DFT results

La2Rh2Al (C2/c, #15) | r²SCAN | conventional cell volume (Z = 4): 445.2 Å³ | volume per atom: 22.26 Å³
PbCuAsS3 (Pmn21) | r²SCAN+rVV10 | unit cell volume (24 atoms): 537.1 Å³